| compound | symmetry | case | observed | functional | remark | result |
|---|---|---|---|---|---|---|
| YZn2MoO6 | Pca21 | - | - | r2SCAN meta-GGA | - | net moment 0.00 μB/atom |
| FePt2 | I4/mmm | (103) surface | - | r2SCAN meta-GGA | - | work function 5.15 eV |
| aluminum monoxycarbide (Al2CO) | I-42d | [100] axis strained uniaxially by -1% | - | HSE06 hybrid DFT | - | theoretical smallest direct gap 3.245 eV |
| silver hexafluorotantalate (AgTaF6) | P4_2/mcm | - | - | r2SCAN meta-GGA | - | shear modulus 4.1 GPa; Young's modulus 11.8 GPa; Poisson ratio 0.45; density 5.69 g/cm³; hydrostatic bulk modulus 40.4 GPa; universal anisotropy index 9.3 |
| Ca3AsN | Pnma | (121) surface, ending in 4 Ca over Ca | - | r2SCAN meta-GGA | - | outer atoms move out from slab middle (Ca) -0.37 Å |
| CuGe2As3 | Cc | (110) surface, ending in half a plane of As over Cu | - | r2SCAN meta-GGA | - | work function 5.16 eV |
| dhcp La | P63/mmc | - | shear modulus = 14.9 GPa (dhcp), Young's modulus = 38.4 GPa (low reliability), Poisson's ratio = 0.28 (α, dhcp) | HSEsol | - | isotropic shear modulus 15.0 GPa; isotropic Young's modulus 37.7 GPa; isotropic Poisson's ratio 0.257; elastic constant C11 48.3 GPa; elastic constant C12 20.0 GPa; elastic constant C13 11.6 GPa |
| cubic Y2O3 | Ia-3 | Ge on Y's site next to interstitial H | - | PBE0 | - | binding energy (positive if they attract) (Ge_Y(+1) + H_i(+1) → Ge_Y–H_i(+2)) 0.31 eV; binding energy (positive if they attract) (Ge_Y(+1) + H_i(-1) → Ge_Y–H_i(0)) 0.83 eV; binding energy (positive if they attract) (Ge_Y(-1) + H_i(-1) → Ge_Y–H_i(-2)) -0.13 eV |
| antiperovskite Ba3SnO | Pm-3m | - | - | DFT-LDA | - | lowest optical phonon at the zone centre (negative if imaginary) 38.86 cm⁻¹ |
| ErCu3FeTi3O12 | R-3 | temperature: 300 | - | HSE06 hybrid DFT | - | share of the heat-carrying phonons' scattering that is by four-phonon collisions at 300 K by the Boltzmann equation in HSE06 19.0 %; free path beyond which half of the heat is carried at 300 K by the Boltzmann equation in HSE06 1.4 nm |
| NbV5Mn6 | Cmmm | - | - | r2SCAN meta-GGA | - | field gradient Vzz (Nb) 0.38 ×10²¹ V/m²; field gradient's asymmetry (Nb) 0.88; quadrupole coupling size (Nb) 2.95 MHz; highest NQR line (Nb) 0.459 MHz |
| ScNiRuZn | Pmmm | - | - | r2SCAN meta-GGA | - | elastic constant (C11) 221 GPa; elastic constant (C12) 112 GPa; elastic constant (C13) 138 GPa; elastic constant (C22) 247 GPa; elastic constant (C23) 103 GPa; elastic constant (C33) 233 GPa |
| CaLaPd2As2 | P-3m1 | - | - | optB88-vdW | - | density of states within about 0.2 eV of the Fermi level 0.351 states/eV per atom |
| monolayer SnSe2 on ZrTe2 | - | - | - | r²SCAN+rVV10 | - | unrelaxed work of separation 0.236 J/m²; spacing 3.52 Å; work function of the contact 5.03 eV; change of vacuum level on adding the sheet 0.249 eV |
| La5GaTe4 | I4/m | - | - | Eliashberg theory (on r²SCAN's linear response, with PBEsol's spin-orbit correction) | - | Sommerfeld coefficient γ in r2SCAN, with any correction for spin-orbit coupling 13.32 mJ/(mol K²); superconducting temperature by anisotropic Eliashberg theory in r2SCAN, with any correction for spin-orbit coupling 0.0 K; electron-phonon coupling λ 0.27; superconducting temperature by isotropic Eliashberg theory in r2SCAN, with any correction for spin-orbit coupling 0.0 K; product of λ and the phonons' mean square energy in r2SCAN, with any correction for spin-orbit coupling 44 meV²; logarithmic mean energy of the phonons that couple in r2SCAN, with any correction for spin-orbit coupling 11.6 meV |
| Pt2AuZn3 | P4/mmm | under an applied pressure of 3 GPa | - | r2SCAN meta-GGA | - | lowest optical phonon at the zone centre (negative if imaginary) 46.89 cm⁻¹ |
| YMo2Al4 | I4/mmm | - | - | DFT (PBEsol) | - | bulk modulus 140 GPa |
| C24H28B2N4Ni | P-1 | - | - | r²SCAN+rVV10 | - | nearest neighbours (H–C) 1.08 Å; nearest neighbours (N–C) 1.34 Å; nearest neighbours (B–C) 1.62 Å; nearest neighbours (N–Ni) 1.88 Å |
| HfZrTi6Mn4 | I4/mmm | - | - | PET-OMat-S (machine-learned potential) | - | energy of formation -0.17 eV/atom |
| IGZO (InGaZnO4) | P2/m | complex formed by a Zn-on-Ga antisite and a vacant Ga site (Zn(Ga)–Va(Ga)), ordered alloy phase | - | PBE0 | the host may rearrange around Zn_Ga–v_Ga(-1) | transition level above valence band (-1/-3) 2.37 eV |
| KMn4(PO4)3 | Pnma | - | - | r²SCAN+U shifted to the HSE06 gap | - | refractive index at 589 nm (along a) 1.66; refractive index at 589 nm (along b) 1.67; refractive index at 589 nm (along c) 1.66 |
| wurtzite magnesium selenide | - | [1-100] axis strained uniaxially by +1.5% | - | PET-OMat-S+D3(BJ) (machine-learned potential) | - | lowest optical phonon at the zone centre (negative if imaginary) 52.69 cm⁻¹ |
| Th3P4 | I-43d | electrons | - | HSE06 + SOC | - | Seebeck coefficient at 300 K (doping 1e+18 per cm³) -394 μV/K; Seebeck coefficient at 300 K (doping 1e+19 per cm³) -204 μV/K; Seebeck coefficient at 300 K (doping 1e+20 per cm³) -66 μV/K; Seebeck coefficient at 300 K (doping 1e+21 per cm³) -21 μV/K |
| sodium tellurate (Na2TeO4) | Pbcn | CB electrons | - | HSE06 + SOC | - | Seebeck coefficient at 900 K (doping 1e+18 per cm³) -556 μV/K; Seebeck coefficient at 900 K (doping 1e+19 per cm³) -359 μV/K; Seebeck coefficient at 900 K (doping 1e+20 per cm³) -173 μV/K |
| NaHfO(AsO4) | Pna2_1 | (100) surface | - | r2SCAN meta-GGA | may be polar | surface energy 1.01 J/m2 |
| Ca2NiPd2 | Immm | - | - | r2SCAN meta-GGA | - | field gradient Vzz (Ca) -2.34 ×10²¹ V/m²; field gradient's asymmetry (Ca) 0.55; quadrupole coupling size (Ca) 2.31 MHz; highest NQR line (Ca) 0.478 MHz; field gradient Vzz (Ni) -0.89 ×10²¹ V/m²; field gradient's asymmetry (Ni) 0.43 |
| PbZnSe2 | R3m | - | - | DFT-LDA | - | volume 25.6 Å³/atom |
| Ba2AlTaS6 | R-3m | - | - | r2SCAN meta-GGA | - | energy above hull 88 meV/atom; cohesive energy 5.03 eV/atom; density 4.86 g/cm³; formation energy with spin-orbit coupling -1.699 eV/atom |
| zinc-blende gallium arsenide | - | complex formed by Cu replacing Ga and Si replacing As (Cu(Ga)–Si(As)) | - | HSE06 hybrid DFT | Cu_Ga–Si_As can rearrange into a lower defect | transition level above valence band (-1/-2) 0.72 eV; transition level below conduction band (-1/-2) 0.63 eV; transition level above valence band (-2/-3) 1.34 eV; transition level below conduction band (-2/-3) 0.01 eV |
| HfxZr1−xSe3 (x = 0.35) | P2_1/m | configurationally random alloy | - | HSE06 hybrid DFT | - | theoretical band gap with spin-orbit coupling 0.98 eV; theoretical least direct gap 1.35 eV; theoretical gap bowing -0.05 eV |
| CuSnAsS4 | Imma | - | - | r²SCAN + SOC | The undoped crystal's own electrons and holes change the coefficient by 10 μV/K or more up to 10¹⁸ per cm³ at 300 K, up to 10¹⁹ at 600 K and up to 10²⁰ at 900 K, and the second set's often at heavier doping and lower temperature too. Those values, of which some even have their sign reversed, hang on the gap, and on giving electrons and holes the same relaxation time. r2SCAN usually makes a gap too narrow. HSE06 gives these bands a gap of 0.66 eV | undoped Seebeck coefficient with scattering by density of states (300 K) -455 μV/K; undoped Seebeck coefficient with scattering by density of states (600 K) -238 μV/K; undoped Seebeck coefficient with scattering by density of states (900 K) -193 μV/K |
| calcium peroxide (CaO2) | Pna2_1 | biaxial ε_∥ = -2%, (001) plane | unstrained CaO2 (tetragonal, I4/mmm): refractive index = 1.895 (at 589 nm) | r²SCAN+D3(BJ)-ATM | - | lowest optical phonon at the zone centre (negative if imaginary) 137.3 cm⁻¹; mean electronic relative permittivity 3.251; long-wavelength refractive index (mean over directions) 1.803 |